Li$_{4}$Ra$_{3}$As$_{4}$ (Immm) / r2SCAN+rVV10 / mean Bader charge on lithium atoms 0.87 e / mean Bader charge on radium atoms 1.27 e / mean Bader charge on arsenic atoms -1.82 e
film of hexagonal Ta$_{5}$N$_{6}$(10-10) on hexagonal Ti$_{3}$Se$_{4}$(10-10) / r2SCAN+rVV10 / W$_{sep}$ 2.94 J m-2 / d$_{min}$ (film–substrate) 1.96 angstrom / contact potential difference -0.517 eV
Sr$_{2}$Pd$_{8}$P (Amm2) / r²SCAN / principal EFG component V$_{zz}$ at the Sr site 2.17 ×10²¹ V/m² / asymmetry parameter of the electric field gradient at Sr 0.63 / absolute value of eQV_zz/h at the strontium nucleus 16.0 MHz / highest Sr NQR frequency 2.58 MHz / principal EFG component V$_{zz}$ at the P site -2.48 ×10²¹ V/m² / asymmetry parameter of the electric field gradient at P 1
BaMnRuP$_{2}$ (I-4m2) / HSE / theoretical electronic band gap 0.00 eV
NbC(100)/antimonene monolayer / r2SCAN+rVV10 / unrelaxed work of separation W$_{sep}$ 0.677 J m-2 / interface distance d 2.972 angstrom / contact work function 3.695 eV / shift of the vacuum level caused by the 2D overlayer 0.194 eV
InS (indium monosulfide) (P6$_{3}$/mmc), electron transport / HSE06 + SOC / Seebeck coefficient at 300 K and a carrier concentration of 1e+18 cm⁻³ -280 μV/K / Seebeck coefficient at 300 K and a carrier concentration of 1e+19 cm⁻³ -111 μV/K / Seebeck coefficient at 300 K and a carrier concentration of 1e+20 cm⁻³ -33 μV/K
CsMgH$_{3}$ (R-3m), holmium incorporated on the magnesium sublattice, site 6c at 0 0 0.38 / r2SCAN with HSE06 band edges (remark: further charges may be stable) / N$_{unpaired}$ (excluding 4f, q = +1) 0.00 / N$_{unpaired}$ (excluding 4f, q = 0) 1
Te$_{2}$Se, two-dimensional structure / PET-OMat-S+D3(BJ) (machine-learned potential) / enthalpy of formation 0.15 eV per atom
PrCr4Al8 (I4/mmm) / r²SCAN / Pr 5d orbital occupancy per atom 2.5 / mean energy of the filled praseodymium 5d states measured from the Fermi level -2.48 eV / Cr 3d orbital occupancy per atom 5.1 / mean energy of the filled chromium 3d states measured from the Fermi level -2.44 eV / Al 3p orbital occupancy per atom 2.2 / mean energy of the filled aluminum 3p states measured from the Fermi level -3.56 eV
Hf$_{3}$ZrIr$_{12}$ (P4/mmm) / r²SCAN / Hf 5d orbital occupancy per atom 3.1 / mean energy of the filled hafnium 5d states measured from the Fermi level -3.30 eV / Zr 4d orbital occupancy per atom 3.1 / mean energy of the filled zirconium 4d states measured from the Fermi level -3.19 eV / Ir 5d orbital occupancy per atom 7.9 / mean energy of the filled iridium 5d states measured from the Fermi level -3.03 eV
Nb$_{3}$VSe$_{6}$ (P6$_{3}$22) / r²SCAN / electronic density of states at the Fermi level N(E$_{F}$) 0.073 per eV per atom
Ni$_{6}$Zn$_{5}$Ge (Cmmm) / r²SCAN / L* (CIELAB colour) 77 / a* (CIELAB colour) 0.00 / CIELAB b* (+ yellow, − blue) 12 / chroma in the CIE L*a*b* colour space 12
BaIn$_{2}$PbO$_{6}$ (R-3) / MACE-MPA-0 (machine-learned potential) / softest optical mode frequency at q = 0 (negative if unstable) 54.20 1/cm
Pb(OH)I (Pnma), O vacancy, in equilibrium with the phases into which the crystal would decompose / r2SCAN with HSE06 band edges / formation energy with the Fermi level at midgap 1.49 eV
Ga3Al (I4/mmm) / r²SCAN / bare Drude plasma energy 12.33 eV / lowest bare plasma energy over all polarisations 11.85 eV / lowest plasmon energy 14.14 eV / −ε$_{1}$/ε$_{2}$ at 633 nm 3.6 / solar absorptivity of the opaque material 7 % / luminous transmittance of a 10 nm thick film 8 %
SrBr$_{2}$·6H$_{2}$O (P321) / r2SCAN+rVV10 and r2SCAN (remark: signs depend on the cell's orientation) / piezoelectric strain tensor component d$_{11}$ 0.3 pC/N / piezoelectric strain tensor component d$_{14}$ -2.9 pC/N